Calculated properties

formula	method	log10 of the compensating charge concentration in cm⁻³
sodium-doped Cu2O with a dopant concentration of 10^18.5 cm⁻³, grown at 500 °C and anion share 0.8	VASP (PBEsol)	13.07